At the PBEsol+DMFT at 600 K, paramagnetic level, TmCu3Ni4O12 (Im-3) (remark: 4f moments left out; 4f levels left out) shows a mass enhancement by DMFT of 1.90, an electronic heat capacity coefficient γ by DMFT, per formula unit of 46.6 mJ/(mol K²), a largest instantaneous local moment along one axis by DMFT of 1.33 μB, a paramagnet's largest lasting local moment along one axis by DMFT of 0.47 μB and a paramagnet's gap by DMFT of 0.0 eV.